First-principles data

Calculations on CuHfLaAs<sub>3</sub> (P2<sub>1</sub>/m) with DFT-r2SCAN yield a nearest neighbours (Cu–As) of 2.43 Å, a nearest neighbours (Hf–As) of 2.70 Å and a nearest neighbours (La–As) of 3.03 Å.